Calculated properties

Sr3AlGe2 (C2/m) | r²SCAN | heat of formation: -0.54 eV per atom